Y4MnOS6 (space group P63mc)
functional: r2SCAN meta-GGA
calculated energy gap of the non-polar reference: 0.70 eV